{"formula": "CHfZr", "sg": "Imma", "xc": "r²SCAN, harmonic", "ratio of the lowest phonon gap's upper edge to its lower (1 if there is no gap) by r2SCAN": 2.07, "zero-point energy by r2SCAN [meV per atom]": 54.9, "vibrational entropy at 298 K by r2SCAN [J/(mol K)]": 73.5}
{"formula": "aluminium iodate (Al(IO3)3)", "sg": "P63", "xc": "r2SCAN", "isochoric heat capacity (50 K) [J/(mol K)]": 48, "isochoric heat capacity (100 K) [J/(mol K)]": 110, "isochoric heat capacity (200 K) [J/(mol K)]": 192, "isochoric heat capacity (298 K) [J/(mol K)]": 240, "isochoric heat capacity (600 K) [J/(mol K)]": 296, "isochoric heat capacity (1000 K) [J/(mol K)]": 313}
{"formula": "pabstite (BaO9Si3Sn)", "xc": "r2SCAN", "isochoric heat capacity (50 K) [J/(mol K)]": 39, "isochoric heat capacity (100 K) [J/(mol K)]": 94, "isochoric heat capacity (200 K) [J/(mol K)]": 176, "isochoric heat capacity (298 K) [J/(mol K)]": 230, "isochoric heat capacity (600 K) [J/(mol K)]": 304, "isochoric heat capacity (1000 K) [J/(mol K)]": 330}
{"formula": "AlCu2Ti", "sg": "P63/mmc", "xc": "PBEsol+DMFT", "electronic heat capacity coefficient γ [mJ/(mol K²)]": 4.600}
{"formula": "Co2Al9-based alloy with site fractions of 1/4 Fe on the Co sublattice and 1/18 Pb on the Al sublattice", "xc": "r2SCAN", "remark": "it fails the test of stability", "volume change on forming from the elements [%]": -3.08, "heat of formation [eV/atom]": -0.190, "energy above competing phases [eV/atom]": 0.064}
{"formula": "CrRh6V", "sg": "P-6m2", "xc": "r2SCAN", "energy above hull [meV/atom]": 12, "cohesive energy [eV/atom]": 5.38, "states at Fermi level [per eV per atom]": 0.78, "unenhanced Sommerfeld coefficient [mJ/(mol K²)]": 14.72, "density [g/cm³]": 11.12}
{"formula": "Ge4O9Sn", "sg": "C2", "xc": "r2SCAN", "vibrational entropy (50 K) [J/(mol K)]": 24, "vibrational entropy (100 K) [J/(mol K)]": 74, "vibrational entropy (200 K) [J/(mol K)]": 181, "vibrational entropy (298 K) [J/(mol K)]": 272, "vibrational entropy (600 K) [J/(mol K)]": 473, "vibrational entropy (1000 K) [J/(mol K)]": 641}
{"formula": "CuRh2Te", "sg": "I4/mmm", "xc": "r2SCAN", "energy above hull [meV/atom]": 125, "cohesive energy [eV/atom]": 4.33, "states at Fermi level [per eV per atom]": 0.40, "unenhanced Sommerfeld coefficient [mJ/(mol K²)]": 3.80, "density [g/cm³]": 11.01, "formation energy with spin-orbit coupling [eV/atom]": -0.062}
{"formula": "MgO15V6", "sg": "Cm", "xc": "r²SCAN+U", "energy above hull [meV/atom]": 44, "states at Fermi level [per eV per atom]": 0.05, "unenhanced Sommerfeld coefficient [mJ/(mol K²)]": 2.6, "density [g/cm³]": 3.52}
{"formula": "AsGe3La2Ni4", "sg": "P4mm", "xc": "r2SCAN", "energy above hull [meV/atom]": 43, "cohesive energy [eV/atom]": 4.86, "states at Fermi level [per eV per atom]": 0.65, "unenhanced Sommerfeld coefficient [mJ/(mol K²)]": 15.2, "density [g/cm³]": 7.74}
{"formula": "AlGa2V3", "sg": "Cmmm", "xc": "r2SCAN", "cohesive energy [eV/atom]": 4.19, "states at Fermi level [per eV per atom]": 0.51, "unenhanced Sommerfeld coefficient [mJ/(mol K²)]": 7.26, "density [g/cm³]": 6.11}
{"formula": "Mg14AlSb", "sg": "Amm2", "xc": "r2SCAN", "energy above hull [meV/atom]": 72, "cohesive energy [eV/atom]": 1.89, "states at Fermi level [per eV per atom]": 0.33, "unenhanced Sommerfeld coefficient [mJ/(mol K²)]": 12.3, "density [g/cm³]": 2.28, "formation energy with spin-orbit coupling [eV/atom]": -0.011}
{"formula": "Pd5Sb2Te2", "sg": "C2/m", "xc": "r2SCAN", "energy above hull [meV/atom]": 90, "cohesive energy [eV/atom]": 3.67, "states at Fermi level [per eV per atom]": 0.41, "unenhanced Sommerfeld coefficient [mJ/(mol K²)]": 8.82, "density [g/cm³]": 8.83, "formation energy with spin-orbit coupling [eV/atom]": -0.315}
{"formula": "Co4Ni", "sg": "Immm", "case": "(0 1 0) surface plane, film thickness 5.2 Å", "xc": "PBEsol+DMFT", "electronic heat capacity coefficient γ [mJ/(mol K²)]": 160.40}
{"formula": "La2NiP2", "sg": "I4/mmm", "case": "biaxially strained by -1.5% in the (100) plane", "xc": "PBEsol+DMFT", "electronic heat capacity coefficient γ [mJ/(mol K²)]": 4.270}
{"formula": "C4Hf2NbSc", "sg": "P2/m", "xc": "r2SCAN", "energy above hull [meV/atom]": 19, "cohesive energy [eV/atom]": 7.60, "states at Fermi level [per eV per atom]": 0.13, "unenhanced Sommerfeld coefficient [mJ/(mol K²)]": 2.56, "density [g/cm³]": 9.31, "formation energy with spin-orbit coupling [eV/atom]": -0.898}